a-In–Ge–As–Te (8 at.% In, 9 at.% Ge, 10 at.% As and 73 at.% Te) by r2SCAN+rVV10 (remark: a learned potential made the glass) -> S_vib at T = 300 K 5.89 k_B per atom, zero-point energy 18.8 meV atom⁻¹